First-principles data

According to r2SCAN, CoPd2Ni3As3 [Amm2, #38] has a cell volume (Z = 2) of 236.3 Å³ and a volume per atom of 13.13 Å³.
At the r2SCAN level, SrMoFe [P4/nmm] shows a unit cell volume of 1339 Å³ and a number of atoms in the cell of 48.
According to r2SCAN, MgHf2Ni4Al [P312, #149] has a volume of the conventional unit cell of 349.0 Å³, a number of atoms in the cell of 24 and a volume per atom of 14.54 Å³.
At the PBEsol level, W3NbMo2Ru3Ni3 [P-1, #2] shows a cell volume (Z = 1) of 165.4 Å³.
At the r2SCAN level, CaGa [Pnma] shows a cell volume V of 209.2 Å³ and a number of atoms in the cell of 8.
At the PET-OMat-S (machine-learned potential) level, Ti3VC2N2 [R-3m] shows a unit-cell volume (hexagonal axes) of 232.1 Å³, a number of formula units Z of 3 and a volume per atom of 9.671 Å³.
At the EAM (force field) level, W10CuAg [Immm] shows a unit cell volume (Z = 2) of 384.0 Å³.
According to r2SCAN, Y2FeCuC [P4/mmm, #123] has a unit cell volume of 90.15 Å³ and a number of formula units Z of 1.
At the r2SCAN level, Hg2SnF6 [R-3] shows a unit cell volume (hexagonal axes) of 451.4 Å³, a number of atoms in the cell of 27 and a volume per atom of 16.72 Å³.
At the r²SCAN+rVV10 level, HgBrCl [P21/m] shows a cell volume of 178.6 Å³ and a number of atoms in the cell of 6.
At the r2SCAN level, Ca2Pt [Pnma, #62] shows a unit cell volume of 311.8 Å³ and a number of formula units Z of 4.
At the AM05 level, Mn2NiPd3Ge3 [Amm2] shows a conventional cell volume of 249.3 Å³ and a number of formula units Z of 2.
According to PBEsol, La24Al7MoO48 [Cm, #8] has a volume of the conventional unit cell (160 atoms) of 2450 Å³.
At the HSE06 level, Rb4BeP2 [R-3m, #166] shows a conventional cell volume (hexagonal axes) of 763.2 Å³ and a number of formula units Z of 3.
At the r2SCAN level, arsenopyrite-type iridium pernitride shows a volume of the unit cell of 111.0 Å³ and a number of formula units Z of 4.
At the HSE06+D3(BJ) level, Bi4Sb2S3 [P-3m1, #164] shows a unit cell volume of 241.7 Å³, a number of formula units Z of 1 and a volume per atom of 26.86 Å³.
According to PBEsol, LiAgGa2Se4 [I-4, #82] has a cell volume V (16 atoms) of 377.9 Å³.
According to r2SCAN, ZrNbF6 [Fm-3m, #225] has a cell volume of 595.5 Å³ and a number of formula units Z of 4.
According to PBE+D3(BJ), 2H-gallium phosphide has a conventional cell volume of 82.63 Å³ and a number of formula units Z of 2.
At the r²SCAN+rVV10 level, Cs3Co2Al4F21 [Cmcm, #63] shows a unit cell volume of 1673 Å³ and a number of formula units Z of 4.
According to PBEsol, TiRu2RhAl2 [Cmmm] has a volume of the unit cell (Z = 2) of 161.9 Å³.
At the r²SCAN+rVV10 level, TlSiAsO6 [P312] shows a cell volume V (Z = 1) of 93.78 Å³.
At the PET-OMat-S (machine-learned potential) level, chalcopyrite cadmium tin phosphide [I-42d, #122] shows a conventional cell volume (Z = 4) of 419.4 Å³.
According to PBEsol, zinc-blende indium phosphide has a volume of the conventional unit cell (8 atoms) of 203.2 Å³.